First-principles data

| Compound | Space group | Functional | Result |
|---|---|---|---|
| La2PdCuSi4 | Amm2 | MACE-MPA-0 (machine-learned potential) | cell volume V 309.3 Å³; number of formula units Z 2; volume per atom 19.33 Å³ |
| rhombohedral Mo3 Nb2 | R-3m | HSE06 | cell volume V (hexagonal axes) 244.0 Å³; number of formula units Z 3 |
| Aurivillius-phase strontium bismuth niobate | Cmc21 | B3LYP | cell volume V 818.7 Å³; number of formula units Z 4 |
| monoclinic Ga1 Ge1 O3 | C2/c | r²SCAN | cell volume V (40 atoms) 486.0 Å³ |
| Li2Pt3B | P4332 | BEEF-vdW | cell volume V (24 atoms) 324.5 Å³ |
| cubic yttrium borate | Pm-3m | r²SCAN | cell volume V 41.48 Å³; number of atoms in the cell 5; volume per atom 8.296 Å³ |
| monoclinic Al1 N6 Sc5 | C2/m | PET-MAD-S 1.6+D3(BJ) (machine-learned potential) | cell volume V (24 atoms) 256.1 Å³; volume per atom 10.67 Å³ |
| Sn2ZrPbO6 | P4/mmm | PBEsol | cell volume V (Z = 1) 147.0 Å³ |
| monoclinic Cl2 Hg1 O2 Pb2 | C2/m | PBEsol | cell volume V 302.2 Å³; number of atoms in the cell 14 |
| CaTaN2 | Fd-3m | r²SCAN | cell volume V (64 atoms) 769.3 Å³; volume per atom 12.02 Å³ |
| cubic B1 Fe6 Ga2 | Fm-3m | r²SCAN | cell volume V (36 atoms) 424.1 Å³; volume per atom 11.78 Å³ |
| orthorhombic lead hafnate | Pnma | r²SCAN | cell volume V 299.6 Å³; number of formula units Z 4; volume per atom 14.98 Å³ |
| cubic Ba4 Na1 O12 Ta3 | Im-3m | PBEsol | cell volume V (Z = 2) 559.5 Å³ |
| hexagonal Cs1 Pb1 Sb1 | P63mc | PET-MAD-S 1.6+D3(BJ) (machine-learned potential) | cell volume V 256.1 Å³; number of atoms in the cell 6 |
| orthorhombic Cu1 Er1 S2 | Pnma | r2SCAN+rVV10 | cell volume V (16 atoms) 318.7 Å³ |
| monoclinic O1 Se3 Si2 | C2 | r²SCAN | cell volume V (12 atoms) 286.0 Å³; volume per atom 23.83 Å³ |
| NbSi2O6 | C222 | SevenNet-l3i5 (machine-learned potential) | cell volume V (Z = 2) 311.3 Å³; volume per atom 17.29 Å³ |
| Y2PtZn3 | Pmm2 | r²SCAN | cell volume V (Z = 1) 119.9 Å³; volume per atom 19.98 Å³ |
| hexagonal ordered MnSe0.5Te0.5 | P-6m2 | PBE | cell volume V 84.41 Å³; number of atoms in the cell 4 |
| cubic Gd3 In1 O1 | Pm-3m | r2SCAN+rVV10 | cell volume V (Z = 1) 111.4 Å³; volume per atom 22.28 Å³ |
| tetragonal Au4 Lu1 | I4/m | PBEsol | cell volume V 182.0 Å³; number of atoms in the cell 10 |
| triclinic B1 Ba12 Ca7 Mo8 O48 Sr4 | P1 | HSE06 | cell volume V 1162 Å³; number of atoms in the cell 80 |
| orthorhombic As3 Ba3 Nb1 O1 | Pnma | r2SCAN+rVV10 | cell volume V (Z = 4) 1013 Å³ |
| rhombohedral Nb1 O6 Pb2 Zr1 | R3m | MACE-MPA-0 (machine-learned potential) | cell volume V (hexagonal axes) 444.8 Å³; number of atoms in the cell 30; volume per atom 14.83 Å³ |
| rhombohedral Ga1 N5 Y4 | R-3m | PBEsol | cell volume V (hexagonal axes, Z = 3) 399.0 Å³ |
| rhombohedral Al4 Co1 | R-3m | optPBE-vdW | cell volume V (hexagonal axes, Z = 3) 224.4 Å³ |
| orthorhombic Rh1 S1 Sb1 Se2 | Pnma | r²SCAN | cell volume V 448.4 Å³; number of formula units Z 4 |
| Mg2C | Fm-3m | PBEsol | cell volume V 159.6 Å³; number of atoms in the cell 12 |
| monoclinic Ga2 H2 K1 Te1 | Cm | r²SCAN | cell volume V (Z = 4) 583.2 Å³; volume per atom 24.30 Å³ |
| BaPb2 | Pnma | PBEsol | cell volume V (Z = 8) 855.2 Å³ |
| tetragonal ordered GaTa0.5Nb0.5O4 | I-42d | PBEsol | cell volume V 584.1 Å³; number of atoms in the cell 48; volume per atom 12.17 Å³ |
| Rh2Ge3Te2Se | P-1 | r2SCAN+rVV10 | cell volume V 700.2 Å³; number of formula units Z 4 |